First-principles data

crystal & symmetry & case & functional & remark & substitution energy [eV] \\
\hline
BaO$_{3}$Sc & Pm$\bar{3}$m & Bi$_\text{Sc}$, on 1 of 8 sublattice sites & r2SCAN+SOC & doubtful: it includes the strain energy of another functional's geometry & 4.16 \\
Al$_{2}$NSc$_{6}$ & Fm$\bar{3}$m & Ga$_\text{Al}$, on 1 of 8 sublattice sites & DFT (PBEsol) & - & -0.38 \\
Ga$_{2}$Hf$_{2}$Ti & P4/mbm & Pb$_\text{Ga}$, on 1 of 12 sublattice sites & SevenNet-l3i5 (machine-learned potential) & - & 1.51 \\
breyite (CaSiO3) & P-1 & Pb substituting for Si (site 2 of 3), 1 in 6 & MACE-MPA-0 (machine-learned potential) & - & 7.60 \\
AsIn$_{2}$La$_{5}$ & I4/mcm & Sn$_\text{As}$, on 1 of 4 sublattice sites & r2SCAN+SOC & doubtful: it includes the strain energy of another functional's geometry & 0.81 \\
Ba$_{4}$I$_{5}$P & P$\bar{1}$ & Te$_\text{I}$ (site 3 of 3), on 1 of 15 sublattice sites & optB86b-vdW & doubtful: it includes the strain energy of another functional's geometry & 2.22 \\
MoCu & P4/mmm & Nb substituting for Mo, 1 in 16 & DFT-LDA & doubtful: it includes the strain energy of another functional's geometry & -0.25 \\
Ti2MoCu & P4/mmm & Mn substituting for Ti, 1 in 16 & WC & doubtful: it includes the strain energy of another functional's geometry & 0.84 \\
MnGaGe & P4/nmm & Hg substituting for Ga, 1 in 8 & HSE06 hybrid DFT & - & 0.40 \\
SbSc$_{5}$Si$_{2}$ & Fmmm & Lu$_\text{Sc}$ (4-fold site), on 1 of 20 sublattice sites & optB88-vdW & doubtful: it includes the strain energy of another functional's geometry & 0.30 \\
Al$_{3}$Ba$_{3}$Ga$_{2}$ & P6$_{3}$/mmc & In$_\text{Ga}$, on 1 of 8 sublattice sites & r2SCAN meta-GGA & - & 0.04 \\
CaCo3B2 & P6/mmm & La substituting for Ca, 1 in 6 & HSE06 hybrid DFT & - & -0.18 \\
Fe$_{4}$Mn$_{3}$ & R3 & Cu$_\text{Fe}$ (site 2 of 2), on 1 of 20 sublattice sites & MACE-MPA-0 (machine-learned potential) & doubtful: the cells may differ in a second way, such as a distortion that only some of them made, so their differences needn't come from the stated change & 0.60 \\
Al$_{2}$Cu$_{8}$NiRu & P3m1 & Au$_\text{Ni}$, on 1 of 4 sublattice sites & HSE06 hybrid DFT & - & 0.30 \\
RhAsS & Pca21 & Ru substituting for Rh, 1 in 8 & DFT (PBEsol) & - & 1.12 \\
Cl$_{4}$HgTi$_{2}$ & P$\bar{1}$ & Br$_\text{Cl}$ (site 2 of 2), on 1 of 16 sublattice sites & rVV10 & - & 0.52 \\